First-principles data

According to r²SCAN, orthorhombic Cd2 Pb2 Se1 Te3 (Pmmm) has a volume of the unit cell of 241.4 Å³ and a number of formula units Z of 1.
At the PBE level, cubic Ba1 O6 Sr1 Ti2 (Fm-3m) shows a volume of the unit cell (40 atoms) of 510.7 Å³.
At the PBEsol level, tetragonal Ga2 In3 N5 (I-4m2) shows a volume of the unit cell of 274.6 Å³, a number of formula units Z of 2 and a volume per atom of 13.73 Å³.
At the r²SCAN level, tetragonal Al2 Ir2 P1 Pt3 (P-42m) shows a volume of the unit cell (16 atoms) of 233.4 Å³ and a volume per atom of 14.59 Å³.
According to r²SCAN, orthorhombic Ba1 Na1 P2 Si1 (Fmmm) has a volume of the unit cell (40 atoms) of 1040 Å³.
At the r²SCAN level, NiCrO2 (P21/m) shows a volume of the unit cell of 86.08 Å³ and a number of formula units Z of 2.
At the rev-vdW-DF2 level, MoO3-II (P2_1/m) shows a volume of the unit cell (8 atoms) of 103.0 Å³.
According to r²SCAN+rVV10, orthorhombic B1 C3 K2 N3 (Fdd2) has a volume of the unit cell of 1245 Å³, a number of atoms in the cell of 72 and a volume per atom of 17.29 Å³.
According to r²SCAN+rVV10, orthorhombic Ag3 Rb1 Se5 Sm2 (Cmcm) has a volume of the unit cell of 1143 Å³, a number of atoms in the cell of 44 and a volume per atom of 25.98 Å³.
According to r²SCAN+rVV10, orthorhombic Cr1 F1 O1 (Pmmn) has a volume of the unit cell (6 atoms) of 64.02 Å³.
At the r²SCAN level, trigonal C1 Hf2 N2 Nb1 (P3m1) shows a volume of the unit cell of 69.53 Å³, a number of atoms in the cell of 6 and a volume per atom of 11.59 Å³.
According to BLYP, orthorhombic Cd2 Mg1 S5 Zn2 (Imm2) has a volume of the unit cell of 490.1 Å³ and a number of formula units Z of 2.
According to r²SCAN+U, Mg3Ti4O8 (Immm) has a volume of the unit cell (30 atoms) of 307.5 Å³.
According to r²SCAN, orthorhombic Fe3 Pt5 (Cmmm) has a volume of the unit cell (Z = 2) of 229.1 Å³.
At the PBE level, hexagonal Ge2 Y1 (P6/mmm) shows a volume of the unit cell (Z = 1) of 65.91 Å³.
According to PBEsol, rhombohedral Ge1 S1 (R3m) has a volume of the unit cell (hexagonal axes, 6 atoms) of 115.2 Å³.